Ho5PdSb2 (Pnma), 121Sb Mössbauer parameters; r²SCAN+rVV10; Sb isomer shift δ (vs. InSb) 1.80 mm/s; signed quadrupole coupling constant (QCC) of Sb 2.45 mm/s; electric field gradient Vzz at Sb -5.59 ×10²¹ V/m²; asymmetry parameter of the electric field gradient at Sb 0.80
HfPd9Sb2 (P4/mmm), 121Sb Mössbauer spectrum; r2SCAN; Sb isomer shift δ (vs. InSb) 0.80 mm/s; signed quadrupole coupling constant (QCC) of Sb -1.47 mm/s; electric field gradient Vzz at Sb 3.35 ×10²¹ V/m²; asymmetry parameter of the electric field gradient at Sb 0.00
Al2K2O7Sb2 (P-3m1), 121Sb Mössbauer parameters; r2SCAN; Sb isomer shift δ (vs. InSb) -0.93 mm/s; signed quadrupole coupling constant (QCC) of Sb 15.17 mm/s; electric field gradient Vzz at Sb -34.6 ×10²¹ V/m²; asymmetry parameter of the electric field gradient at Sb 0.00
Y3Sb2As (I4/mmm), 121Sb Mössbauer spectrum; r²SCAN+rVV10; Sb isomer shift δ (vs. InSb) 1.43 mm/s; signed quadrupole coupling constant (QCC) of Sb -0.46 mm/s; electric field gradient Vzz at Sb 1.05 ×10²¹ V/m²; asymmetry parameter of the electric field gradient at Sb 0.00
SbSn2Te (R-3m), 121Sb Mössbauer parameters; r²SCAN+rVV10; Sb isomer shift δ (vs. InSb) -0.70 mm/s; signed quadrupole coupling constant (QCC) of Sb -0.95 mm/s; electric field gradient Vzz at Sb 2.16 ×10²¹ V/m²; asymmetry parameter of the electric field gradient at Sb 0.00
Ac4Br5Sb (C2/m), 121Sb Mössbauer parameters; r²SCAN+rVV10; Sb isomer shift δ (vs. InSb) 1.39 mm/s; signed quadrupole coupling constant (QCC) of Sb 2.53 mm/s; electric field gradient Vzz at Sb -5.77 ×10²¹ V/m²; asymmetry parameter of the electric field gradient at Sb 0.86
B3O8Rb2Sb (P2_1/c), 121Sb Mössbauer parameters; r2SCAN; Sb isomer shift δ (vs. InSb) 8.69 mm/s; signed quadrupole coupling constant (QCC) of Sb 6.18 mm/s; electric field gradient Vzz at Sb -14.1 ×10²¹ V/m²; asymmetry parameter of the electric field gradient at Sb 0.25
InSbTe3 (P2_1/m), 121Sb Mössbauer parameters; r²SCAN+rVV10; Sb isomer shift δ (vs. InSb) -5.62 mm/s; signed quadrupole coupling constant (QCC) of Sb 1.16 mm/s; electric field gradient Vzz at Sb -2.65 ×10²¹ V/m²; asymmetry parameter of the electric field gradient at Sb 0.59
PdRh2Sb (P4/mmm), 121Sb Mössbauer parameters; r2SCAN; Sb isomer shift δ (vs. InSb) 1.41 mm/s; signed quadrupole coupling constant (QCC) of Sb 1.85 mm/s; electric field gradient Vzz at Sb -4.22 ×10²¹ V/m²; asymmetry parameter of the electric field gradient at Sb 0.00
Pd5Sb2Sr2 (P4/mmm), 121Sb Mössbauer parameters; r2SCAN; Sb isomer shift δ (vs. InSb) 1.52 mm/s; signed quadrupole coupling constant (QCC) of Sb -8.36 mm/s; electric field gradient Vzz at Sb 19.1 ×10²¹ V/m²; asymmetry parameter of the electric field gradient at Sb 0.00
I3S24Sb (R3m), 121Sb Mössbauer parameters; r²SCAN+rVV10; Sb isomer shift δ (vs. InSb) -5.68 mm/s; signed quadrupole coupling constant (QCC) of Sb 7.54 mm/s; electric field gradient Vzz at Sb -17.2 ×10²¹ V/m²; asymmetry parameter of the electric field gradient at Sb 0.00
NaP2S6Sb (P2_1/c), 121Sb Mössbauer parameters; r2SCAN; Sb isomer shift δ (vs. InSb) -7.36 mm/s; signed quadrupole coupling constant (QCC) of Sb 4.93 mm/s; electric field gradient Vzz at Sb -11.3 ×10²¹ V/m²; asymmetry parameter of the electric field gradient at Sb 0.08
LiO6SbW (Pbcn), 121Sb Mössbauer parameters; r2SCAN; Sb isomer shift δ (vs. InSb) 8.16 mm/s; signed quadrupole coupling constant (QCC) of Sb -2.43 mm/s; electric field gradient Vzz at Sb 5.54 ×10²¹ V/m²; asymmetry parameter of the electric field gradient at Sb 0.87
K3SbSe4 (R3c), 121Sb Mössbauer parameters; r²SCAN+rVV10; Sb isomer shift δ (vs. InSb) 1.64 mm/s; signed quadrupole coupling constant (QCC) of Sb 0.75 mm/s; electric field gradient Vzz at Sb -1.71 ×10²¹ V/m²; asymmetry parameter of the electric field gradient at Sb 0.00
La6S4Sb (Cmcm), 121Sb Mössbauer parameters; r²SCAN+rVV10; Sb isomer shift δ (vs. InSb) 1.25 mm/s; signed quadrupole coupling constant (QCC) of Sb 4.40 mm/s; electric field gradient Vzz at Sb -10.0 ×10²¹ V/m²; asymmetry parameter of the electric field gradient at Sb 0.33
HfTiSbP (P-3m1), 121Sb Mössbauer spectrum; r2SCAN; Sb isomer shift δ (vs. InSb) 1.22 mm/s; signed quadrupole coupling constant (QCC) of Sb 2.38 mm/s; electric field gradient Vzz at Sb -5.43 ×10²¹ V/m²; asymmetry parameter of the electric field gradient at Sb 0.00
AsCa2SbZn (P2_1/m), 121Sb Mössbauer parameters; r²SCAN+rVV10; Sb isomer shift δ (vs. InSb) 1.14 mm/s; signed quadrupole coupling constant (QCC) of Sb 2.01 mm/s; electric field gradient Vzz at Sb 4.58 ×10²¹ V/m²; asymmetry parameter of the electric field gradient at Sb 0.99
NiSbSe4 (P2/m), 121Sb Mössbauer spectrum; r²SCAN+rVV10; Sb isomer shift δ (vs. InSb) -0.94 mm/s; signed quadrupole coupling constant (QCC) of Sb 1.56 mm/s; electric field gradient Vzz at Sb -3.57 ×10²¹ V/m²; asymmetry parameter of the electric field gradient at Sb 0.84